tetragonal CuMo2Rh (P4/mmm)
functional: GGA-PBEsol
atomic volume: 13.8 Å^3/atom

tetragonal AuLaMg2Sn (I4mm)
functional: PBEsol + spin-orbit coupling
temperature coefficient of resistivity at 300 K: 0.35 % per K
ρ(77 K): 6.9 μΩ cm
8 nm wire resistivity at 300 K along the best of three axes: 39 μΩ cm
current-weighted electron mean free path at 300 K: 7.7 nm
Drude momentum relaxation time at 300 K: 14 fs
carrier thermal conductivity at 300 K according to the Wiedemann–Franz law: 22 W/m·K

monoclinic Ba2O3Zn (C2/c)
functional: r2SCAN meta-GGA
principal component of the electric field gradient at the zinc site: -2.93 ×10²¹ V/m²
EFG asymmetry (Zn): 0.97
Zn quadrupolar coupling magnitude: 8.65 MHz
highest nuclear quadrupole resonance frequency of zinc: 2.30 MHz

cubic BaGd2O4 (Fd-3m), (110)-oriented surface, terminated by half a layer of Gd over O, from the bulk band edges
functional: HSE06 hybrid DFT
valence band maximum below the vacuum level: 3.98 eV

cubic As7Ga8P (F-43m), P-on-Ga antisite, site 16e at 0.13 0.13 0.13
functional: r2SCAN with HSE06 band edges
remark: further charges may be stable
trap level Et − Ev (2+/+): 0.54 eV
trap depth Ec − Et (2+/+): 0.95 eV
trap level Et − Ev (+/0): 0.85 eV
trap depth Ec − Et (+/0): 0.64 eV

orthorhombic AuBaLaSSe2 (Cmcm)
functional: r2SCAN + spin-orbit coupling
Seebeck coefficient along a at zero doping and T = 900 K: -292 uV/K
intrinsic c-axis thermopower at 900 K: -373 uV/K

tetragonal Cu4Ga3GeY2 (P-4m2)
functional: r2SCAN meta-GGA
number of 4d electrons per yttrium atom in filled states: 2.1
occupied Y 4d band center relative to the Fermi level: -2.41 eV
number of 3d electrons per copper atom in filled states: 9.7
occupied Cu 3d band center relative to the Fermi level: -3.51 eV
number of 4s electrons per gallium atom in filled states: 1.3
occupied Ga 4s band center relative to the Fermi level: -6.71 eV

tetragonal CrIr9Nb2 (P4/mmm)
functional: r2SCAN + spin-orbit coupling
spin-only magnetisation: 0.10 T

Sr3In9Sn2 (Immm)
functional: r2SCAN meta-GGA
Fermi-level density of states: 0.39 per eV per atom

Ba8Bi4O17 (P1)
functional: r2SCAN meta-GGA
remark: signs depend on the cell's orientation
piezoelectric modulus d11: -1.9 pC/N
piezoelectric modulus d12: 2.8 pC/N
piezoelectric modulus d13: -0.4 pC/N
piezoelectric modulus d14: -1.4 pC/N
piezoelectric modulus d15: -0.8 pC/N
piezoelectric modulus d16: 0.7 pC/N

tetragonal Cl4Cs2I2Ta (I4/mmm)
functional: r2SCAN+rVV10
E above hull: 11 meV/atom
cohesion energy: 3.74 eV per atom
theoretical density: 4.53 g/cm3
formation enthalpy with spin-orbit coupling: -1.727 eV per atom

tetragonal Co2MgSc2 (P4/m)
functional: r2SCAN meta-GGA
Mg–Co nearest-neighbor distance: 2.64 Å
Sc–Co nearest-neighbor distance: 2.65 Å

hexagonal As7Fe6Mg2Ni6 (P-6), (20-21)-oriented surface
functional: r2SCAN meta-GGA
surface energy: 1.04 J m⁻²

monoclinic C14H12CoN4O5 (C2/m)
functional: r2SCAN+rVV10
spontaneous magnetization: 0.099 T

rhombohedral NSnTi6 (R-3m)
functional: r2SCAN meta-GGA
real permittivity ε′ at 633 nm: 1.8
dielectric loss factor ε″ at 633 nm wavelength: 33

tetragonal AuCaZn3 (I4mm)
functional: r2SCAN meta-GGA
DOS within ~0.2 eV of EF: 0.452 states/eV per atom

BeSe (110) on a CuGaS2 (110) substrate
functional: r2SCAN+rVV10 with dielectric-dependent hybrid r2SCAN band edges
VBO (BeSe relative to CuGaS2): -0.78 eV

orthorhombic Mo3Ta4W (Pmmm)
functional: r2SCAN meta-GGA
E_form: -0.17 eV per atom

trigonal As2NaPb2Rb (P3m1)
functional: r2SCAN shifted to the HSE06 gap + spin-orbit coupling
calculated absorption onset energy minus bandgap: 0.09 eV
threshold energy for direct absorption of 10 per micrometer: 1.51 eV
direct contribution to the absorption coefficient at 589 nm: 27 per μm
ideal solar cell efficiency for a 0.5 μm thick absorber with direct absorption only: 6.5 %

tetragonal Bi2OPb4 (I4/mmm)
functional: vdW-DF-cx
DOS within ~0.2 eV of EF: 0.233 states/eV per atom
Hill-averaged shear modulus GH: 11.20 GPa
Young's modulus (Voigt–Reuss–Hill average): 31.25 GPa
elastic constant C11: 88.04 GPa
elastic constant C12: 30.78 GPa
elastic constant C13: 27.67 GPa

Sc2O3 glass, Al interstitial
functional: HSE06 hybrid DFT
remark: this method failed its lab check; a learned potential made the glass
standard deviation of the (+3/+2) charge transition level above the VBM across sites: 0.36 eV
standard deviation of the (+2/+1) charge transition level above the VBM across sites: 0.40 eV
standard deviation of the (+3/+1) charge transition level above the VBM across sites: 0.09 eV

tetragonal C4ReTa4 (I4/m)
functional: r2SCAN meta-GGA
theoretical density: 15.03 g/cm3
energy relative to competing phases: 92 meV/atom
cohesion energy: 8.30 eV per atom
DOS(EF): 0.30 per eV per atom

monoclinic BK2LiS3 (C2)
functional: r2SCAN shifted to the HSE06 gap
static refractive index n(0): 1.86
optical dielectric constant: 3.47
index of refraction n for 589 nm light: 1.92
birefringence in the long-wavelength limit: 0.171
birefringence at a wavelength of 589 nm: 0.198
Abbe number: 22

AgSO4 (P-1), +3% biaxial strain in the (010) plane, other dimensions held
functional: r2SCAN meta-GGA
wavenumber of the lowest-lying optical phonon at the Brillouin zone centre (negative if imaginary): 59.64 cm-1